| Formula | Symmetry | System | Method | Result |
|---|---|---|---|---|
| Mo5 Ti1 | No. 65 | - | r²SCAN | Ti 3d projected DOS at the Fermi level (states/eV per Ti atom) 0.50; Mo 4d projected DOS at the Fermi level (states/eV per Mo atom) 0.44 |
| F1 La1 O4 Se1 | No. 12 | - | r2SCAN shifted to the HSE06 gap | optical absorption edge at 1 μm⁻¹ (direct transitions only) 6.86 eV; calculated absorption threshold measured from the band-gap energy 0.44 eV; optical absorption edge at 10 μm⁻¹ (direct transitions only) 7.35 eV; direct absorption coefficient at 589 nm 0.00 per μm; theoretical maximum power conversion efficiency of a 0.5 μm thick solar cell from direct absorption 0.0 % |
| In2 S4 Sr1 | No. 66 | temp. 300 K | r2SCAN+rVV10 | median speed of the phonons responsible for heat conduction along the easiest heat-flow direction 1.8 km/s; κ-weighted median phonon lifetime for transport along the most conductive direction 14 ps |
| Tl3La2CeTe6 | C2/m | - | r2SCAN+rVV10 shifted to the HSE06 gap | calculated absorption threshold measured from the band-gap energy 1.58 eV; optical absorption edge at 10 μm⁻¹ (direct transitions only) 3.51 eV; direct absorption coefficient at 589 nm 0.00 per μm; theoretical maximum power conversion efficiency of a 0.5 μm thick solar cell from direct absorption 4.4 % |